Simulation summary

Within DFT (r2SCAN), the (211) face of Sc4Zr3Pt8 [Pm-3m, #221] is found to have a surface energy σ of 1.36 J/m².
Co2MnO6 [P-1, #2] was studied in r2SCAN+U+rVV10 shifted to the HSE06 gap, where its calculated absorption onset relative to the band gap equals 0.29 eV, its photon energy at which the direct absorption coefficient reaches 10 μm⁻¹ equals 2.79 eV, its optical absorption coefficient for vertical transitions at a wavelength of 589 nm equals 0.00 per μm and its ideal solar conversion efficiency of a 0.5 micron thick PV cell without phonon-assisted absorption equals 9.8 %.
Within DFT (r2SCAN), Sr2Au3SnGe4 [P-4m2, #115] is found to have a number of electrons in occupied 5d states per Au atom of 9.6, a centroid of the occupied Au 5d PDOS (E_F = 0) of -5.18 eV, a number of electrons in occupied 5s states per Sn atom of 1.5, a centroid of the occupied Sn 5s PDOS (E_F = 0) of -7.53 eV, a number of electrons in occupied 5p states per Sn atom of 2.6 and a centroid of the occupied Sn 5p PDOS (E_F = 0) of -4.24 eV.
Pd8Cu2Si [C2/m, #12] was studied in DFT (r2SCAN), where its absorption cross section per unit volume of a small sphere in water from 400 to 700 nm equals 17 μm²/μm³ and its absorption cross section per unit volume of a small sphere in water from 700 to 1350 nm equals 4.5 μm²/μm³.
La6CoSn2S14 [P3] was studied in r2SCAN shifted to the HSE06 gap, where its static refractive index n(0) equals 2.39, its ε_∞ equals 5.69, its refractive index at a wavelength of 589 nm equals 2.48, its birefringence Δn at long wavelengths equals 0.010, its double refraction for 589 nm light equals 0.008 and its Abbe value equals 20.
C16H16O14U [P-1, #2] was studied in r2SCAN+rVV10, where its number of electrons in occupied 2p states per C atom equals 2.5, its C 2p-band center vs. VBM (occupied states) equals -4.93 eV, its number of electrons in occupied 2p states per O atom equals 4.7 and its O 2p-band center vs. VBM (occupied states) equals -3.88 eV.
Within DFT (r2SCAN), amorphous silicon boron oxynitride (Si0.58B0.42O0.768N0.681) (remark: a learned potential made the glass) is found to have a dielectric constant κ (static) of 5.08.
Th2Hg3Sn3 [Pmmm, #47] was studied in DFT (r2SCAN), where its ρλ product along the least favorable axis equals 16.3 ×10⁻¹⁶ Ω m².
Y3GaO6 [Cmc21, #36] was studied in DFT (r2SCAN), where its Y RMS displacement per axis at 0 K equals 0.034 angstrom, its Ga RMS displacement per axis at 0 K equals 0.037 angstrom and its O RMS displacement per axis at 0 K equals 0.055 angstrom.
Pd5AgAl6 [P2/m, #10] was studied in DFT (r2SCAN), where its formation energy from the elements equals -0.75 eV/atom.
Within hybrid DFT (HSE06), Ga4GeSe7 [Pc, #7] is found to have a calculated minimum direct band gap of 2.59 eV and a calculated SOC-corrected band gap of 2.53 eV.
Within Boltzmann equation in r2SCAN, PtSe [P42/mmc, #131] is found to have a κ_ph anisotropy ratio (max/min, 300 K, r2SCAN-BTE) of 1.15, a κ_lat along the lowest-conductivity axis (T = 300 K, BTE, r²SCAN) of 34.49 W/(m K), a r2SCAN average phonon linewidth-to-frequency ratio at 300 K of 0.3 % and a directionally averaged lattice thermal conductivity κ_L at 300 K from the r2SCAN phonon BTE of 37.91 W/(m K).